Task: estimate the r2SCAN+D3(BJ) result for trigonal Sn3Se2Te4 (P-3m1) (constrained to the Zr3Se2Te4 lattice) (remark: without LO-TO splitting).
Answer: highest phonon wavenumber at q = 0 (without LO–TO splitting) 240 cm⁻¹

Task: estimate the r2SCAN+rVV10 result for C15H10CsNO4 (P21).
Answer: ΔEf -0.36 eV atom⁻¹